{"compound": "2H Cu3Al martensite", "system": "interstitial copper (Cu_i) diffusion, path: the easiest that leads in all three directions", "method": "r2SCAN on a learned potential's paths", "3D migration barrier [eV]": 0.19}
{"compound": "2H-TaSe2", "space_group": "P63/mmc", "system": "Se migration by the vacancy mechanism, charge: -2, path: the easiest that leads in all three directions", "method": "r2SCAN+rVV10 on a learned potential's paths", "3D migration barrier [eV]": 3.34}